First-principles data

crystal; symmetry; system; functional; result
MgVI4; R-3m; +3.6% uniaxial strain along [11-20]; rVV10; wavenumber of the lowest-lying optical phonon at the Brillouin zone centre (negative if imaginary) 18.16 cm^-1
Ba2Pt4ZnAs3; P-4m2; -; r2SCAN meta-GGA; formation energy per atom -0.83 eV/atom